Computed values

r2SCAN predicts that monoclinic GeCdSn₂SbAs₃ in Cm has an average distance from the Ge site to its 4 nearest neighbors of 2.654 Å.